Calculated properties

Sc6Ni16Ge7 in Fm-3m
functional: r2SCAN meta-GGA
elastic constant (C11): 264 GPa
elastic constant (C12): 111 GPa
elastic constant (C44): 76.2 GPa